Simulation summary

r2SCAN+rVV10 gives cubic antiperovskite Mg<sub>3</sub>SbN a magnetic moment per formula unit of 0.00 μB. DFT (r2SCAN) predicts that EuP₅O₁₄ (P2₁/c) has a net moment of 6.0 μB per formula unit. r2SCAN+rVV10 gives HfOSe (P4/nmm) a net moment of 0.00 μB per formula unit. DFT (r2SCAN) predicts that tetragonal Zr<sub>4</sub>PtSi (P4/mcc) has a magnetic moment per formula unit of 0.00 μB. DFT (r2SCAN) gives Rh3V2O10 (P21/c) (remark: the magnetic order is undecided) a net moment of 0.65 μB per formula unit. DFT (LDA) gives trigonal ZrVBr<sub>6</sub> (P-31m) a total magnetic moment of 0.00 μB per formula unit. r2SCAN+rVV10 gives orthorhombic ZnCrTiSe<sub>3</sub>S (Imm2) a net moment of 0.00 μB/formula unit. HSE12s gives triclinic Fe<sub>8</sub>Pt<sub>6</sub>CoPd (P-1) (remark: another spin order may be lower) a net magnetic moment per formula unit of 31.31 μB. DFT (LDA) predicts that tetragonal TiFe<sub>2</sub>Al (P4/mmm) has a net magnetic moment of 0.26 μB per formula unit. DFT (r2SCAN) gives orthorhombic K<sub>2</sub>Pd<sub>3</sub>S<sub>4</sub> (Fmmm) a magnetic moment per formula unit of 0.00 μB. DFT (r2SCAN) predicts that hexagonal Rb<sub>3</sub>GaTe<sub>3</sub> (P6<sub>3</sub>/m) has a net magnetic moment per formula unit of 0.00 μB. hybrid DFT (HSE06) gives tetragonal TiCo<sub>2</sub>Al<sub>2</sub> (I4/mmm) (remark: doubtful: it relaxed to a cell whose proportions differ from the given one's by over 8%; another spin order may be lower) a total magnetic moment of 3.38 μB per formula unit. r2SCAN+rVV10 predicts that Heusler Fe2TiSn (Fm-3m) has a magnetic moment per formula unit of 0.00 μB. hybrid DFT (HSE06) predicts that ZnInGaP4H4 (Pc) has a net magnetic moment of 0.00 μB/formula unit. DFT (PBEsol) gives hexagonal TiMoBe<sub>4</sub> (P6<sub>3</sub>/mmc) (remark: the magnetic order is undecided) a magnetic moment of 0.4 μB/formula unit. DFT (r2SCAN) predicts that monoclinic MnNi<sub>2</sub> (C2/m) has a magnetic moment per formula unit of 0.00 μB. r2SCAN+U gives trigonal NiIr<sub>2</sub>F<sub>9</sub> (P321) a magnetic moment per formula unit of 1.00 μB. DFT (r2SCAN) predicts that tetragonal MnO (I-4m2) has a total magnetic moment of 0.00 μB per formula unit. hybrid DFT (HSE06) predicts that monoclinic Ca<sub>4</sub>AlCo<sub>3</sub>O<sub>10</sub> (Cm) (remark: another spin order may be lower) has a magnetic moment per formula unit of 8.00 μB. r2SCAN+rVV10 gives hexagonal KSrP (P6<sub>3</sub>/mmc) a magnetic moment per formula unit of 0.00 μB. r2SCAN+rVV10 gives monoclinic CoCrS<sub>2</sub>Br<sub>2</sub> (P2<sub>1</sub>/m) (remark: another spin order may be lower) a total spin moment per formula unit of 3.0 μB. hybrid DFT (HSE06) gives rhombohedral La<sub>7</sub>Mn<sub>7</sub>TaO<sub>24</sub> (R3) (remark: the magnetic order is undecided) a total magnetic moment of 27.00 μB per formula unit. DFT (r2SCAN) predicts that monoclinic Hf<sub>5</sub>ZrN<sub>3</sub> (C2/m) has a net moment of 0.00 μB per formula unit. DFT (r2SCAN) predicts that hexagonal Hf<sub>6</sub>CoIn<sub>2</sub> (P-62m) has a total spin moment of 0.00 μB per formula unit. DFT (r2SCAN) gives Y6N5F (C2/m) a magnetic moment of 0.00 μB per formula unit. DFT (PBE) predicts that rhombohedral Co<sub>3</sub>In<sub>2</sub>Te<sub>2</sub> (R-3m) (remark: another spin order may be lower) has a magnetic moment per formula unit of 2.18 μB. DFT (PBEsol) gives orthorhombic perovskite TbFeO<sub>3</sub> (remark: in its own antiferromagnetic order; 4f moments left out) a total magnetic moment of 0.00 μB/formula unit. r2SCAN+U+rVV10 predicts that monoclinic NiMnI<sub>6</sub> (C2/m) has a total spin moment per formula unit of 2.38 μB. DFT (r2SCAN) gives orthorhombic RaGe<sub>4</sub>O<sub>9</sub> (Pna2<sub>1</sub>) a magnetic moment per formula unit of 0.00 μB. DFT (r2SCAN) predicts that monoclinic Na<sub>3</sub>GeTaSi<sub>3</sub>O<sub>12</sub> (Cc) has a magnetic moment of 0.00 μB/formula unit. DFT (r2SCAN) predicts that monoclinic Hf<sub>2</sub>TiO<sub>6</sub> (C2/c) has a magnetic moment per formula unit of 0.00 μB. HISS predicts that rhombohedral Ba<sub>6</sub>Ru<sub>2</sub>N<sub>6</sub>O (R-3) (remark: other calculations of this phase find no net moment) has a magnetic moment of 4.00 μB/formula unit.